Calculations on orthorhombic B4N2PAs (Pmm2) with r2SCAN+D3(BJ) yield an a-axis length of 2.859 Å, a b-axis lattice constant of 7.088 Å, a lattice parameter c of 5.105 Å, a crystallographic density Dx of 2.844 g cm⁻³ and a mean nearest-neighbour (NN) spacing of 1.569 Å.

Calculations on Nb on Mo's site in Bi2Mo3O12 (P21/c) (site 4e at 0.42 0.65 0.11) with r2SCAN with HSE06 band edges (remark: further charges may be stable) yield a (2+/-) CTL above the VBM of 0.71 eV and a (2+/-) CTL below the CBM of 2.97 eV.

With DFT (r2SCAN), we obtain for tetragonal ScTiCu4ZnAl (P4/mmm) an EFG tensor eigenvalue Vzz for Zn of -0.75 ×10²¹ V/m², a Zn-site field-gradient asymmetry parameter of 0.00, a Zn quadrupolar coupling magnitude of 2.22 MHz, a highest pure quadrupole resonance frequency of zinc of 0.665 MHz, an EFG tensor eigenvalue Vzz for Al of 0.29 ×10²¹ V/m² and an Al-site field-gradient asymmetry parameter of 0.00.

Calculations on orthorhombic Li-Y-In compound LiY6In5 (Cmmm) with DFT (r2SCAN) yield a reflectance at a wavelength of 450 nm of 54 %, a reflectance at a wavelength of 550 nm of 57 %, a reflectance at a wavelength of 633 nm of 56 % and a reflectance at a wavelength of 650 nm of 56 %.

With DFT (r2SCAN), we obtain for Ba5Ru2O9Br2 (P63/mmc) (at 300 K) a median speed of heat-carrying phonons along the lowest-κ direction of 1.3 km s⁻¹ and a median lifetime of heat-carrying phonons along the direction of lowest thermal conductivity of 7.9 ps.

Calculations on DyCuAl (P-62m) with DFT (r2SCAN) yield a magnetization M of 1.71 μ_B/atom. Experimentally, it has a saturation moment per atom of 2.89 μB (Fe2P type, printed per rare-earth atom).

With r2SCAN+U+rVV10, we obtain for Ti7Br16 (P21/c) an elastic constant C44 of 14.6 GPa, an elastic constant C55 of 9.7 GPa, an elastic constant C66 of 14.9 GPa, an elastic constant C15 of -0.4 GPa, an elastic constant C25 of -2.4 GPa and an elastic constant C35 of -0.3 GPa.

With r2SCAN+rVV10, we obtain for Ba2Zn2I (R-3m) an absorption cross section per unit volume of a small sphere in water from 400 to 700 nm of 31 μm²/μm³ and an absorption cross section per unit volume of a small sphere in water from 700 to 1350 nm of 8.8 μm²/μm³.

With DFT (r2SCAN), we obtain for a neutral Al vacancy defect (VAl) in orthorhombic Al5P3Se3 (Pmm2) (site 2g at 0 0.34 0.01, Al-rich) a defect formation enthalpy ΔHf of 4.12 eV.

Calculations on KHgBrF2 (P21/m) with r2SCAN+rVV10 yield a ΔE(VB1–VB2) of 0.10 eV.

With r2SCAN + spin-orbit coupling, we obtain for electrons in WO3 (Cmcm) a maximum PF/τ at room temperature with a Seebeck coefficient of at least 100 μV/K in magnitude of 17 ×10¹⁰ W/(m K² s).

With r2SCAN+rVV10, we obtain for rhombohedral Bi2Se2S (R3m) a bulk elastic modulus of 34 GPa.

Calculations on hexagonal PbZnSSe (P6_3mc) (at 3 GPa) with r2SCAN+rVV10 yield a V/N of 23.8 Å³ per atom.

With DFT (r2SCAN), we obtain for rhombohedral Sc-Zr-Zn compound Sc2ZrZn9 (R-3m) a Zr quadrupolar coupling magnitude of 4.26 MHz and a highest pure quadrupole resonance frequency of zirconium of 1.21 MHz.

Calculations on rhombohedral K3Cu(CN)4 (R3c) with r2SCAN + spin-orbit coupling yield a VB spin splitting of 0.00 meV and an energy separation of the spin-split conduction bands of 0.00 meV.

Calculations on rhombohedral Ba3TeO6 (R-3) with DFT (r2SCAN) yield an electron mass m* in the basal (ab) plane of 0.54 m0 and an electron effective mass along the c axis of 1.0 m0.

Calculations on orthorhombic Ag2SeO4(011) on cubic ZnFe2O4(110) with r2SCAN+rVV10 yield a W_sep of 1.11 J/m2, a shortest interatomic distance across the interface of 1.96 Å and an interface dipole of -0.48 eV.

Calculations on hexagonal tungsten selenide WSe2 (P6_3mc) with r2SCAN and r2SCAN+rVV10 yield a maximum polar-mode LO frequency ωLO of 311 cm-1.

Calculations on τ-MnAl (P4/mmm) (-0.5% uniaxial strain along [100]) with DFT-PBEsol yield a lowest optical phonon frequency at Γ (imaginary shown as negative) of 296.0 cm-1.

Calculations on monoclinic RbS2IO8 (C2/m) with DFT (r2SCAN) yield an elastic constant C11 of 10.9 GPa, an elastic constant C12 of 7.5 GPa, an elastic constant C13 of 10.0 GPa, an elastic constant C22 of 98.2 GPa, an elastic constant C23 of 13.5 GPa and an elastic constant C33 of 17.1 GPa.

Calculations on tetragonal Ta-Ni-Ru compound Ta2NiRu (I4/mmm) with DFT (r2SCAN) yield an EFG tensor eigenvalue Vzz for Ta of 1.94 ×10²¹ V/m², a Ta-site field-gradient asymmetry parameter of 0.00, a Ta quadrupolar coupling magnitude of 149 MHz, a highest pure quadrupole resonance frequency of tantalum of 31.9 MHz, an EFG tensor eigenvalue Vzz for Ni of -0.71 ×10²¹ V/m² and a Ni-site field-gradient asymmetry parameter of 0.00.

With r2SCAN+rVV10 with HSE06 band edges, we obtain for the cubic Dy2O3(110)/orthorhombic Sr2SnS4(100) heterojunction (remark: 4f levels left out) a valence-band edge of Dy2O3 above that of Sr2SnS4 of -0.17 eV and a conduction-band edge of Dy2O3 above that of Sr2SnS4 of 1.74 eV.

Calculations on trigonal strontium copper cadmium phosphide Sr3Cu2Cd2P4 (P-3m1) with DFT (r2SCAN) yield a V/N of 22.1 Å³ per atom.

Calculations on orthorhombic Hf-Ir-Pt compound Hf4IrPt3 (Pmm2) with DFT (r2SCAN) yield an elastic constant C44 of 76.9 GPa, an elastic constant C55 of 17.4 GPa and an elastic constant C66 of 106 GPa.

With r2SCAN-L, we obtain for Ga at the Si position (GaSi) in tetragonal ordered LaNiGe0.5Si0.5 (P4mm) (1 in 4) an electronic density of states near the Fermi level (within about 0.4 eV) of 0.813 states/eV per atom.

With DFT (r2SCAN), we obtain for Ruddlesden–Popper SrDy2Al2O7 (remark: has imaginary modes) a most imaginary phonon frequency of -108 cm-1, a phonon cutoff frequency of 820 cm-1 and an ωLO,max at Γ of 808 cm-1.

Calculations on tetragonal strontium copper silver germanide SrCuAgGe2 (I-4m2) with DFT (r2SCAN) yield a mean atoms-in-molecules (AIM) charge on Sr of 1.39 e, a mean atoms-in-molecules (AIM) charge on Cu of -0.09 e, a mean atoms-in-molecules (AIM) charge on Ag of -0.32 e and a mean atoms-in-molecules (AIM) charge on Ge of -0.49 e.

Calculations on hexagonal Ho-Co-Ga compound HoCo3Ga2 (P6/mmm) with DFT (r2SCAN) yield an elastic constant C11 of 220 GPa, an elastic constant C12 of 105 GPa, an elastic constant C13 of 84.7 GPa, an elastic constant C33 of 230 GPa and an elastic constant C44 of 59.6 GPa.

Calculations on rhombohedral strontium neptunium bromide SrNpBr6 (R-3) with r2SCAN+rVV10 yield an absolute local spin moment on Np including SOC of 2.82 μ_B and a total ms (with SOC) of 2.88 μB per formula unit.

With r2SCAN+U, we obtain for monoclinic manganese vanadium oxide MnV3O8 (C2) an electron m* at 10° relative to the c axis of 9.6 m0, an electron effective mass at 10° from the a axis of 22 m0 and an electron effective mass along b of 32 m0.

With DFT (r2SCAN), we obtain for Fe2CoNi8 (C2/m) a Fe local moment of 3.08 μ_B and a Co local moment of 1.89 μ_B.

With hybrid DFT (HSE06), we obtain for rhombohedral vanadium bromide V3Br8 (R-3m) a theoretical minimum direct energy gap of 0.85 eV.